Calculated properties

Formula  Symmetry  Case  Theory  Remark  Result  experimental value
(10-10) hexagonal Ti2PtAl3 surface  P63/mmc, #194  4.5 Å slab  PBEsol+DMFT  -  Sommerfeld coefficient 29.610 mJ/(mol K²)  -
NaCl-type BaS  -  -  r2SCAN+rVV10  -  S_vib(50 K) 10.6 J/(mol K); S_vib(100 K) 30.2 J/(mol K); S_vib(200 K) 59.2 J/(mol K); S_vib(298 K) 78.0 J/(mol K); S_vib(600 K) 112.2 J/(mol K); S_vib(1000 K) 137.6 J/(mol K)  standard entropy 78.2 J/(mol K) (cubic, 298 K)
CeZn  Pm-3m  -  r2SCAN meta-GGA  -  energy above hull (E_hull) 25 meV atom⁻¹; cohesive energy (E_coh) 2.96 eV per atom; total DOS at the Fermi energy 1.50 per eV per atom; γ_band 7.10 mJ/(mol K²); crystal density 6.85 g cm⁻³  Sommerfeld coefficient 19 mJ/(mol K²) (CsCl type, low-temperature value, magnetically ordered state)
ScYAuAg  F-43m  -  PET-OMAD-S (machine-learned potential)  -  lowest zone-centre optic mode frequency (negative when imaginary) 54.36 cm^-1; mean linear expansion coefficient α at 300 K 15.98 ppm/K; mode-averaged Grüneisen parameter at T = 300 K 2.174; constant-pressure heat capacity (Cp) at 300 K 100.20 J/(mol K); S(298.15 K) 186.32 J/(mol K)  -
Cu4NiSi2S7  C2  -  PBEsol+DMFT  -  Sommerfeld coefficient 35.39 mJ/(mol K²)  -
tetragonal Mo3GeSi5  I4mm, #107  (110) biaxial strain, ε_∥ = +2%, ε_⊥ = 0  PBEsol+DMFT  -  Sommerfeld coefficient 1.935 mJ/(mol K²)  -
(001) monoclinic VNiGe surface  P21/m, #11  6.7 Å slab  PBEsol+DMFT  -  Sommerfeld coefficient 7.296 mJ/(mol K²)  -
CaNi4Ga8  I4/mmm  -  r2SCAN meta-GGA  -  energy above hull (E_hull) 73 meV atom⁻¹; cohesive energy (E_coh) 3.73 eV per atom; total DOS at the Fermi energy 0.31 per eV per atom; γ_band 9.5 mJ/(mol K²); crystal density 7.47 g cm⁻³  -
amorphous Si50B25Li25 oxide  -  -  r2SCAN+rVV10  a learned potential made the glass  phonon entropy at 300 K 1.71 k_B per atom; phonon zero-point energy 106 meV atom⁻¹  -
monoclinic ordered Zr0.5Ti0.5Se2  P2/m, #10  -3% axial strain in the [010] direction  PBEsol+DMFT  -  Sommerfeld coefficient 0.741 mJ/(mol K²)  -
hexagonal CeRh3B2  P6/mmm, #191  -  r2SCAN meta-GGA  -  energy above hull (E_hull) 0.0 meV atom⁻¹; cohesive energy (E_coh) 6.21 eV per atom; total DOS at the Fermi energy 0.50 per eV per atom; γ_band 7.08 mJ/(mol K²); crystal density 9.78 g cm⁻³  Sommerfeld coefficient 16.02 mJ/(mol K²)
olivine NaYGeO4  -  -  r2SCAN meta-GGA  -  C_V,m at 50 K 20.3 J/(mol K); C_V,m at 100 K 59.5 J/(mol K); C_V,m at 200 K 109.9 J/(mol K); C_V,m at 298 K 135.1 J/(mol K); C_V,m at 600 K 161.7 J/(mol K); C_V,m at 1000 K 169.4 J/(mol K)  -
trigonal CaRh2O6  P-31m, #162  -  PBEsol+DMFT  -  Sommerfeld coefficient 33.615 mJ/(mol K²)  -
orthorhombic CaLa3Ir2  Ibam, #72  -  r2SCAN meta-GGA  -  energy above hull (E_hull) 7 meV atom⁻¹; cohesive energy (E_coh) 5.31 eV per atom; total DOS at the Fermi energy 0.62 per eV per atom; γ_band 8.76 mJ/(mol K²); crystal density 7.76 g cm⁻³; heat of formation with spin-orbit effects included -0.602 eV per atom  -
(001) orthorhombic CoGa2Al6 surface  Immm, #71  6.2 Å slab  PBEsol+DMFT  -  Sommerfeld coefficient 9.270 mJ/(mol K²)  -
orthorhombic Ba4Pd3Ga  Pmm2, #25  -  r2SCAN meta-GGA  -  energy above hull (E_hull) 44 meV atom⁻¹; cohesive energy (E_coh) 3.45 eV per atom; total DOS at the Fermi energy 0.58 per eV per atom; γ_band 10.88 mJ/(mol K²); crystal density 6.03 g cm⁻³  -
Ca2PaPuAs4  P2/m  -  r2SCAN+rVV10  -  energy above hull (E_hull) 7 meV atom⁻¹; cohesive energy (E_coh) 4.81 eV per atom; total DOS at the Fermi energy 0.02 per eV per atom; γ_band 0.40 mJ/(mol K²); crystal density 6.86 g cm⁻³; heat of formation with spin-orbit effects included -1.415 eV per atom  -
tetragonal PtPd3Ni4  I4/mmm, #139  -  PBEsol+DMFT  -  Sommerfeld coefficient 87.44 mJ/(mol K²)  -
tetragonal LaRhGeO  P4/nmm, #129  -  r2SCAN meta-GGA  -  energy above hull (E_hull) 0.0 meV atom⁻¹; cohesive energy (E_coh) 6.10 eV per atom; total DOS at the Fermi energy 0.26 per eV per atom; γ_band 2.40 mJ/(mol K²); crystal density 7.41 g cm⁻³  -
tetragonal ZrNi2As2  I4/mmm, #139  -  PBEsol+DMFT  -  Sommerfeld coefficient 6.430 mJ/(mol K²)  -
rhombohedral Sc2BiAs  R-3m, #166  -  DFT (PBEsol)  -  lowest zone-centre optic mode frequency (negative when imaginary) 115.8 cm^-1; mean linear expansion coefficient α at 300 K 11.17 ppm/K; mode-averaged Grüneisen parameter at T = 300 K 1.502; constant-pressure heat capacity (Cp) at 300 K 96.84 J/(mol K); S(298.15 K) 141.92 J/(mol K)  -
(010) orthorhombic Pt5Ni surface  Cmmm, #65  5.8 Å slab  PBEsol+DMFT  -  Sommerfeld coefficient 33.696 mJ/(mol K²)  -
monoclinic La3Au3Al  C2/m, #12  -  r2SCAN meta-GGA  -  energy above hull (E_hull) 49 meV atom⁻¹; cohesive energy (E_coh) 4.48 eV per atom; total DOS at the Fermi energy 0.83 per eV per atom; γ_band 13.72 mJ/(mol K²); crystal density 9.41 g cm⁻³; heat of formation with spin-orbit effects included -0.847 eV per atom  -
orthorhombic Ga3AlBAs5  Imm2, #44  -  r2SCAN meta-GGA  -  lowest zone-centre optic mode frequency (negative when imaginary) 61.47 cm^-1; mean linear expansion coefficient α at 300 K 5.248 ppm/K; mode-averaged Grüneisen parameter at T = 300 K 0.726; constant-pressure heat capacity (Cp) at 300 K 222.8 J/(mol K); S(298.15 K) 289.1 J/(mol K)  -
orthorhombic LaRh2Pt3  Cmmm, #65  -  r2SCAN meta-GGA  -  energy above hull (E_hull) 8 meV atom⁻¹; cohesive energy (E_coh) 5.99 eV per atom; total DOS at the Fermi energy 0.69 per eV per atom; γ_band 9.72 mJ/(mol K²); crystal density 14.21 g cm⁻³; heat of formation with spin-orbit effects included -0.662 eV per atom  -
InB4N5  Imm2  -  r2SCAN meta-GGA  -  lowest zone-centre optic mode frequency (negative when imaginary) 161.4 cm^-1; mean linear expansion coefficient α at 300 K 3.070 ppm/K; mode-averaged Grüneisen parameter at T = 300 K 1.072; constant-pressure heat capacity (Cp) at 300 K 116.6 J/(mol K); S(298.15 K) 74.67 J/(mol K)  -
rhombohedral Gd3TiO6  R-3, #148  -  PET-OMat, harmonic, on a structure that the potential relaxed and DFT didn't  -  upper edge divided by lower edge of the lowest-frequency gap in the phonon spectrum computed with a machine-learning force field (1 without a gap) 1.13; vibrational zero-point energy calculated with a machine learning force field 51.2 meV atom⁻¹; vibrational entropy at 298 K from a machine-learning potential 238 J/(mol K)  -
trigonal MoSn2S4Se2  P-3m1, #164  -  PBEsol+DMFT  -  Sommerfeld coefficient 11.421 mJ/(mol K²)  -
Ni2FePdO6  R3  -  r2SCAN meta-GGA  -  energy above hull (E_hull) 40 meV atom⁻¹; cohesive energy (E_coh) 4.56 eV per atom; total DOS at the Fermi energy 0.57 per eV per atom; γ_band 13.5 mJ/(mol K²); crystal density 6.34 g cm⁻³  -
cubic Ba2PdInO6  Fm-3m, #225  -  r2SCAN meta-GGA  -  energy above hull (E_hull) 73 meV atom⁻¹; cohesive energy (E_coh) 4.59 eV per atom; total DOS at the Fermi energy 0.60 per eV per atom; γ_band 14.2 mJ/(mol K²); crystal density 7.06 g cm⁻³  -
Hf10Sn7  P-31m  -  r2SCAN meta-GGA  -  energy above hull (E_hull) 9 meV atom⁻¹; cohesive energy (E_coh) 5.51 eV per atom; total DOS at the Fermi energy 0.51 per eV per atom; γ_band 20.2 mJ/(mol K²); crystal density 11.7 g cm⁻³; heat of formation with spin-orbit effects included -0.429 eV per atom  -
rhombohedral Ta2FeZn3  R-3m, #166  -  PBEsol+DMFT  not the ground state  Sommerfeld coefficient 26.400 mJ/(mol K²)  -